Calculations on BaPt2Zn2 [I4/mmm] (under 3 GPa) with HISS yield a density of states within about 0.2 eV of the Fermi energy of 0.255 states/eV per atom.